r2SCAN+rVV10 gives Ba3O2Te (I4/mmm) (partner: Ag(001)) a work of adhesion to Ag(001) (r2SCAN+rVV10) of 0.91 J/m2 and an adhesion-to-cohesion ratio for contact with silver (001) at the r²SCAN-rVV10 level of 0.36.